[r2SCAN+rVV10] orthorhombic Ba₂AlBi₂ (No. 72): ρλ figure of merit along the worst transport axis = 49.4 ×10⁻¹⁶ Ω m²
[r2SCAN] chalcopyrite magnesium silicon phosphide (No. 122), Cu substituting for Mg, 1 in 16: lattice parameter a = 5.702 angstrom, cell length c = 10.17 angstrom, mean dopant-site bond length (CN = 4) = 2.363 angstrom, change in cell volume per atom = -0.923 %
[r2SCAN] tetragonal CsKCl₂F₂ (No. 107): VB1–VB2 splitting = 0.00 eV
[PBEsol] monoclinic YSeO₃F (No. 11), -0.75% uniaxial strain along [100]: computed band gap Eg = 3.84 eV
[r2SCAN] monoclinic Li₂Pb₂CuB₄O₁₀ (No. 15): elastic shear modulus = 32.8 GPa, modulus of elasticity in tension = 83.7 GPa, Poisson coefficient = 0.28, density = 5.03 g/cm^3, bulk modulus −V(∂P/∂V) = 58.0 GPa, universal elastic anisotropy index = 2.1
[HSE06] orthorhombic BaSiN₂ (No. 64), O substituting for N, site 8f at 0 0.1 0.42: charge-state transition level (+/−) referenced to the VBM = 3.15 eV, charge-state transition level (+/−) under the CBM = 0.97 eV
[LC-ωPBE] MgZnSn2As4 (I-4), +2% biaxial strain in the (100) plane, other dimensions held: computed band gap Eg = 5.18 eV
[r2SCAN] Sc5Pd4In (P4/mmm): plasma frequency = 5.27 eV, vF,rms = 5.73 ×10⁵ m/s, ρ0λ product = 10.6 ×10⁻¹⁶ Ω m², lowest free-carrier plasma energy = 4.75 eV, maximum plasma frequency = 5.52 eV, resistivity–mean free path product along the best axis = 9.64 ×10⁻¹⁶ Ω m²
[r2SCAN] monoclinic K₂ThGe₂O₆ (No. 12): abs(CQ) for Th = 627 MHz, highest Th NQR frequency = 179 MHz, Vzz(Ge) = -3.52 ×10²¹ V/m², asymmetry parameter of the electric field gradient at Ge = 0.23, abs(CQ) for Ge = 16.7 MHz, highest Ge NQR frequency = 2.77 MHz
[r2SCAN+rVV10] SrHfO₃(001) [Pnma] on ZnAl₂O₄(110) [Fd-3m]: interface separation energy = 3.02 J m⁻², shortest film–substrate distance = 1.81 angstrom, interfacial dipole shift = -1.21 eV
[PBEsol] rhombohedral Pt₂NiAl₄ (No. 166), (10-10) slab, 4.8 Å film: surface formation energy = 1.78 J m⁻²
[r2SCAN] HfPd3In2 (Cmmm): plasma frequency = 3.68 eV, vF,rms = 5.44 ×10⁵ m/s, ρ0λ product = 21.1 ×10⁻¹⁶ Ω m², lowest free-carrier plasma energy = 2.61 eV, maximum plasma frequency = 4.16 eV, resistivity–mean free path product along the best axis = 17.2 ×10⁻¹⁶ Ω m²
[r2SCAN + SOC] cubic MnNiRhZn (No. 216): orbital moment per Mn atom (M ∥ a) = 0.015 Bohr magnetons, orbital moment per Ni atom (M ∥ a) = 0.026 Bohr magnetons, orbital moment per Rh atom (M ∥ a) = -0.010 Bohr magnetons
[HSE06] monoclinic Cu₂SnS₂ (No. 6): computed band gap Eg = 1.21 eV
[r2SCAN+U] hexagonal EuHgSn (No. 186): average spin moment ms per Eu site including the moments it induces = 7.01 Bohr magnetons
[r2SCAN+U] CuCoF5 (Immm): maximum integrated spin magnetization within an atomic sphere = 2.98 Bohr magnetons